| formula | symmetry | system | method | result |
|---|---|---|---|---|
| Zr3Mo3N4 (zirconium molybdenum nitride) | R32 | - | DFT (PBEsol) | lowest optical phonon at the zone centre (negative if imaginary) 151.2 cm⁻¹; resistivity from phonons at 300 K (in the basal plane) 71.35 μΩ cm; resistivity from phonons at 300 K (along c) 58.69 μΩ cm; electron-phonon coupling constant λ 0.586; electrons' mean free path at 300 K 2.631 nm |
| ordered GaP0.25As0.5Sb0.25 | Pmm2 | - | r2SCAN meta-GGA | lowest optical phonon at the zone centre (negative if imaginary) 61.96 cm⁻¹; mean lattice thermal conductivity at 300 K 23.98 W/(m K); mean lattice thermal conductivity at 300 K with a single isotope of each element 24.53 W/(m K) |
| BiNSe2U2 | P-4m2 | - | SevenNet-0 (machine-learned potential) | lowest optical phonon at the zone centre (negative if imaginary) -200.6 cm⁻¹ |
| BaMnGa2Ge (barium manganese gallium germanide) | P4/mmm | ε_biax = +1.2% in the (100) plane | r2SCAN meta-GGA | lowest optical phonon at the zone centre (negative if imaginary) 99.13 cm⁻¹ |
| Cu7GaSi2 | I4/mmm | - | MACE-MPA-0 (machine-learned potential) | lowest optical phonon at the zone centre (negative if imaginary) 60.02 cm⁻¹ |
| HfPtPdCu intermetallic | I-4m2 | (001) plane strained biaxially by +2.4%, remaining dimensions unchanged | DFT (PBEsol) | lowest optical phonon at the zone centre (negative if imaginary) 113.2 cm⁻¹ |
| AgTeF6 | Fm-3m | +2.4% biaxial strain in the (111) plane | HISS | lowest optical phonon at the zone centre (negative if imaginary) 36.42 cm⁻¹ |
| CaAuInGa intermetallic | C2/m | at 1.5 GPa | r2SCAN meta-GGA | lowest optical phonon at the zone centre (negative if imaginary) 65.90 cm⁻¹ |